Calculated properties

- tetragonal Ba2IrPd3Sb4 (P-4m2): r2SCAN real part of the dielectric constant at a wavelength of 633 nm -2.2, imaginary permittivity ε″ at 633 nm 9.4
- tetragonal Mg2Pt5Cu (I4/mmm): r2SCAN real part of the dielectric constant at a wavelength of 633 nm -5.2, imaginary permittivity ε″ at 633 nm 21
- rhombohedral TaVC2 (R-3m): r2SCAN real part of the dielectric constant at a wavelength of 633 nm -0.38, imaginary permittivity ε″ at 633 nm 15
- monoclinic Rh2SnP (P2_1/c): r2SCAN real part of the dielectric constant at a wavelength of 633 nm 10, imaginary permittivity ε″ at 633 nm 23